Computed values

* rhombohedral MoAs₂Te₂ (space group R3̄m, no. 166): r2SCAN+rVV10 unit cell volume (hexagonal axes) 770.7 Å³, number of formula units Z 6
* tetragonal ordered TiRhAs₀.₅P₀.₅ (space group P4̄m2, no. 115): SevenNet-0 (machine-learned potential) volume of the conventional unit cell 99.37 Å³, number of atoms in the cell 6
* orthorhombic ordered Cd₀.₂₅Mg₀.₇₅Se (space group Pmm2, no. 25): HSE06 volume of the conventional unit cell (8 atoms) 215.5 Å³
* monoclinic Ag₃SiF₇ (space group Cm, no. 8): r²SCAN unit cell volume 284.7 Å³, number of atoms in the cell 22
* CsCl-type TaMo: PET-MAD-S 1.6 (machine-learned potential) cell volume V 33.58 Å³, number of atoms in the cell 2, volume per atom 16.79 Å³
* tetragonal CsHI₂ (space group I4/mcm, no. 140): r2SCAN+SOC volume of the conventional unit cell 686.7 Å³, number of formula units Z 4
* cubic intermetallic Sc₂RuIr (space group Fm3̄m, no. 225): r2SCAN+SOC unit-cell volume 262.1 Å³, number of atoms in the cell 16
* SrCa3Pd4Ag4 (space group Pmm2): HSE12 volume of the unit cell 252.8 Å³, number of formula units Z 1, volume per atom 21.06 Å³